Simulation summary

Task: estimate the r²SCAN with HSE06 band edges result for Si replacing P in sodium monophosphide [P2<sub>1</sub>2<sub>1</sub>2<sub>1</sub>, no. 19] (site at 0.15 0.18 0.12, multiplicity 4, Wyckoff letter a).
Answer: ZPL position for electron capture by a center of charge 0 0.88 eV, structural relaxation energy after a defect of charge 0 captures an electron 0.23 eV, average phonon energy ⟨ħω⟩ for electron trapping at a defect of charge 0 26 meV, Huang–Rhys factor (lower bound) for electron capture in the 0 charge state 8.7, configuration-coordinate crossing-point barrier for electron capture by the 0 charge state 0.47 eV and PL band maximum ħω_max for radiative capture of a CBM electron in charge state 0 0.65 eV

Q: What does r²SCAN with HSE06 band edges give for a vacancy on the Be sublattice in BeNa<sub>2</sub>SiO<sub>4</sub> [P2<sub>1</sub>/c, no. 14]?
A: The ZPL position for electron capture by a center of charge -1 is 3.16 eV, the structural relaxation energy after a defect of charge -1 captures an electron is 1.45 eV, the average phonon energy ⟨ħω⟩ for electron trapping at a defect of charge -1 is 75 meV, the Huang–Rhys factor (lower bound) for electron capture in the -1 charge state is 19.2, the configuration-coordinate crossing-point barrier for electron capture by the -1 charge state is 0.51 eV and the PL band maximum ħω_max for radiative capture of a CBM electron in charge state -1 is 1.71 eV.

Q: What does r²SCAN+rVV10 with HSE06 band edges give for Ni replacing Mg in MgCaSrSbAs [Cmc2<sub>1</sub>, no. 36]?
A: The zero-phonon line energy E<sub>ZPL</sub> for capture of a hole by the defect with charge -1 is 0.81 eV, the Franck–Condon shift for hole capture at charge -1 is 0.16 eV, the photoluminescence peak energy for radiative recombination of a valence-band hole with the defect in charge state -1 is 0.65 eV and the emission bandwidth at 300 K for hole capture by a center of charge -1 is 0.22 eV.

Task: estimate the r²SCAN with HSE06 band edges result for N replacing O in calcium ferrite-type magnesium aluminate [Pnma, no. 62] (4c site (0.3, 0.25, 0.83)).
Answer: ZPL position for electron capture by a center of charge 0 4.99 eV, structural relaxation energy after a defect of charge 0 captures an electron 1.60 eV, average phonon energy ⟨ħω⟩ for electron trapping at a defect of charge 0 78 meV, Huang–Rhys factor (lower bound) for electron capture in the 0 charge state 20.5 and PL band maximum ħω_max for radiative capture of a CBM electron in charge state 0 3.39 eV